{"formula": "CdSiPSb", "sg": "I2_12_12_1, No. 24", "xc": "MACE-MPA-0 (machine-learned potential)", "unit-cell volume [Å³]": 417.1, "number of formula units Z": 4}
{"formula": "Pb3Se2Te", "sg": "P-3m1, No. 164", "xc": "GFN1-xTB (tight binding)", "unit-cell volume (6 atoms) [Å³]": 164.0}
{"formula": "UBi2O6", "sg": "P-3m1, No. 164", "xc": "DFT-PBEsol", "unit-cell volume [Å³]": 123.7, "number of atoms in the cell": 9}
{"formula": "BeCd5Te6", "sg": "P3m1, No. 156", "xc": "DFT-r2SCAN", "unit-cell volume [Å³]": 399.0, "number of atoms in the cell": 12, "volume per atom [Å³]": 33.25}
{"formula": "Hf4GaSnN2", "sg": "P-6m2, No. 187", "xc": "DFT-r2SCAN", "unit-cell volume (Z = 1) [Å³]": 127.8, "volume per atom [Å³]": 15.98}
{"formula": "B2AsP", "sg": "Pmc2_1, No. 26", "xc": "DFT-PBEsol", "unit-cell volume (8 atoms) [Å³]": 100.4}
{"formula": "sodium lutetium tetrafluoride", "sg": "I4_1/amd, No. 141", "xc": "DFT-r2SCAN", "unit-cell volume [Å³]": 301.0, "number of atoms in the cell": 24}
{"formula": "CaNbO3", "sg": "R3c, No. 161", "xc": "DFT-PBEsol", "unit-cell volume (hexagonal axes) [Å³]": 368.3, "number of atoms in the cell": 30}
{"formula": "Cd4SSe3", "sg": "Pmmm", "xc": "r2SCAN+rVV10", "unit-cell volume (8 atoms) [Å³]": 175.7}
{"formula": "RbCrS2O8", "sg": "P-3", "xc": "PET-OMat-S (machine-learned potential)", "unit-cell volume [Å³]": 178.4, "number of atoms in the cell": 12, "volume per atom [Å³]": 14.87}
{"formula": "α-ditantalum carbide", "sg": "P-3m1, No. 164", "xc": "RPBE", "unit-cell volume [Å³]": 42.45, "number of formula units Z": 1, "volume per atom [Å³]": 14.15}
{"formula": "Cs2BaPbF6", "sg": "Fm-3m, No. 225", "xc": "DFT-r2SCAN", "unit-cell volume [Å³]": 967.6, "number of formula units Z": 4, "volume per atom [Å³]": 24.19}